r²SCAN predicts that NiRbH3 (P63/mmc, #194) has a distance to the next valence band of its spin of 0.00 eV. r²SCAN predicts that LaIrP (P213) has an interband ε2 (0.5 eV) of 37, an interband ε2 (0.75 eV) of 23, an interband ε2 (1 eV) of 22, an interband ε2 (1.25 eV) of 18, an interband ε2 (1.5 eV) of 17 and an interband ε2 (2 eV) of 24. r²SCAN predicts that Cr3Nb3N (Fd-3m, #227) has a log moment slope with log volume of 9.81 and a hydrostatic bulk modulus of 215 GPa. r²SCAN gives NaO4 (P4/mbm, #127) a hole mass (in the ab plane) of 6.4 m_e and a hole mass (along c) of 29 m_e. r²SCAN predicts that Cd3AlPd12 (Im-3m, #229) has a calculated band gap of 0.00 eV. r2SCAN+rVV10 gives K3SbTe3 (P213, #198) an elastic constant (C11) of 24.9 GPa, an elastic constant (C12) of 7.4 GPa and an elastic constant (C44) of 6.9 GPa. PBEsol gives CoBaO2 (Cmcm, #63) a density of states within about 0.2 eV of the Fermi level of 0.572 states/eV per atom, a spin polarisation near the Fermi level of -79.17 %, a shear modulus (Hill average) of 41.16 GPa, a Young's modulus (Hill average) of 108.1 GPa, a largest spin moment on one atom of 0.848 μB and a Poisson's ratio (Hill average) of 0.314. r²SCAN gives Fe2Ca2CP2 (C2/m, #12) an elastic constant (C46) of 2.4 GPa.